Computed values

tetragonal cesium sodium sulfide CsNaS (#131) was studied in PET-OMAD-S (machine-learned potential), where its unit cell volume (Z = 2) equals 212.4 Å³.
cubic lanthanum zirconium oxide LaZrO₂ (#227) was studied in r²SCAN, where its unit-cell volume equals 907.5 Å³ and its number of formula units Z equals 16.
Within r2SCAN+rVV10, antiperovskite Fe₃NiN is found to have a volume of the conventional unit cell of 52.95 Å³ and a number of formula units Z of 1.
rhombohedral nickel manganese aluminum oxide NiMnAl₂O₆ (#146) was studied in r2SCAN+U, where its cell volume (hexagonal axes, 30 atoms) equals 269.4 Å³.
Within PET-OMat-S (machine-learned potential), Mg3CuAl3Si2 (P-62m) is found to have a volume of the conventional unit cell of 153.7 Å³, a number of atoms in the cell of 9 and a volume per atom of 17.08 Å³.
Within WC, trigonal intermetallic CaZn₂Bi₂ (#164) is found to have a cell volume V (5 atoms) of 133.7 Å³.
Ga6P7H3 (P1) was studied in r²SCAN, where its volume of the unit cell equals 290.1 Å³ and its number of atoms in the cell equals 16.
rhombohedral niobium molybdenum tin germanide Nb₃Mo₃SnGe (#146) was studied in HISS, where its conventional cell volume (hexagonal axes) equals 392.7 Å³ and its number of formula units Z equals 3.
orthorhombic C₃Si₇ (#44) was studied in SevenNet-0 (machine-learned potential), where its volume of the conventional unit cell (Z = 2) equals 270.2 Å³ and its volume per atom equals 13.51 Å³.
Within TPSS, B2 WMo (#221) is found to have a volume of the conventional unit cell of 31.35 Å³ and a number of atoms in the cell of 2.
orthorhombic manganese iron cobalt germanide MnFeCo₂Ge₂ (#26) was studied in MACE-MPA-0 (machine-learned potential) (remark: doubtful: it relaxed to a cell whose proportions differ from the given one's by over 8%), where its conventional cell volume equals 147.6 Å³ and its number of formula units Z equals 2.
Within PET-OMAD-S (machine-learned potential), monoclinic Pb₂GeSe₃ (#12) is found to have a volume of the conventional unit cell (12 atoms) of 313.2 Å³.
Within r²SCAN, Ti5VRh6 (Immm) is found to have a conventional cell volume of 350.2 Å³ and a number of atoms in the cell of 24.
orthorhombic intermetallic Ni₄Ag (#71) was studied in EAM (force field), where its unit cell volume equals 125.7 Å³, its number of atoms in the cell equals 10 and its volume per atom equals 12.57 Å³.
Within r²SCAN, orthorhombic zirconium iron silicide ZrFeSi (#62) is found to have a unit cell volume of 184.9 Å³ and a number of atoms in the cell of 12.
Within PET-MAD-S 1.6+D3(BJ) (machine-learned potential), trigonal zirconium molybdenum oxide ZrMo₂O₈ (#164) (remark: doubtful: it relaxed to a cell whose proportions differ from the given one's by over 8%) is found to have a unit-cell volume (11 atoms) of 163.1 Å³.